r²SCAN gives BiCuMo2O8 (P1) an energy above the hull (EAH) of 14 meV/atom, an E$_{coh}$ per atom of 5.10 eV/atom, a density of 6.25 g/cm³ and a formation energy per atom including spin-orbit coupling of -1.705 eV/atom. r2SCAN+SOC predicts that IrAgCu$_{2}$Al$_{4}$ (P3m1, trigonal) has a formation energy per atom of -0.4 eV/atom. r2SCAN+rVV10 predicts that CrTeS$_{4}$ (P2/m, monoclinic) has a single-axis rms displacement u$_{rms}$ (Cr, 298 K) of 0.083 Å, a single-axis rms displacement u$_{rms}$ (Te, 298 K) of 0.093 Å and a single-axis rms displacement u$_{rms}$ (S, 298 K) of 0.094 Å. r²SCAN predicts that a (101)-oriented surface of Fe$_{5}$B$_{2}$P (I4/mcm, tetragonal) (outermost layer a half-occupied layer of P, subsurface Fe) has a directionally averaged tensile surface stress of 2.5 N/m. r²SCAN gives MgHgSi$_{2}$P$_{4}$ (I$\bar{4}$, tetragonal) an average QTAIM charge of Mg of 1.62 e, an average QTAIM charge of Hg of 0.21 e, an average QTAIM charge of Si of 2.13 e and an average QTAIM charge of P of -1.52 e. r²SCAN predicts that BaPtAl2 (R-3m) has a volume-specific absorption cross-section σ$_{abs}$/V of a small sphere in H₂O (400–700 nm) of 30 μm²/μm³ and a volume-specific absorption cross-section σ$_{abs}$/V of a small sphere in H₂O (700–1350 nm) of 6.8 μm²/μm³. r2SCAN + spin-orbit coupling predicts that electrons as charge carriers in Sr$_{3}$Si$_{2}$B$_{6}$O$_{16}$ (P$\bar{1}$, triclinic) has a Seebeck coefficient (1e+18 cm⁻³ doping, 900 K) of -566 uV/K, a Seebeck coefficient (1e+19 cm⁻³ doping, 900 K) of -369 uV/K, a Seebeck coefficient (1e+20 cm⁻³ doping, 900 K) of -187 uV/K and a Seebeck coefficient (1e+21 cm⁻³ doping, 900 K) of -87 uV/K. r²SCAN predicts that LaCuSiN (P4/nmm, tetragonal) has a wavelength at the reflectance minimum of 500 nm and a dip reflectance of 28 %. r²SCAN predicts that SrPb$_{2}$Br$_{6}$·5H$_{2}$O (C2/c, monoclinic) has a Pugh's ratio B/G of 2.24, a longitudinal sound velocity of 2.81 km/s, a transverse acoustic velocity of 1.49 km/s, an average elastic wave velocity v$_{m}$ of 1.66 km/s, a Debye temperature (Θ$_{D}$) of 194 K and a minimum lattice thermal conductivity of 0.49 W m-1 K-1. r²SCAN predicts that sodium yttrium sulfide (R$\bar{3}$m, rhombohedral) has an average QTAIM charge of Na of 0.87 e, an average QTAIM charge of Y of 2.04 e and an average QTAIM charge of S of -1.45 e. r2SCAN+U gives Ba3CoScO6 (R-3c) (at 600 K) a 100 × F$_{cubic}$/F$_{harmonic}$ at classical thermal displacements of 19, a percentage contribution of four-phonon processes to the scattering of heat-carrying phonons of 8 and a tunnelling contribution as a percentage of thermal conductivity of 14. r²SCAN gives Ga2SeS (R3m) a modulus of rigidity of 16 GPa and a Young's modulus of elasticity of 39 GPa.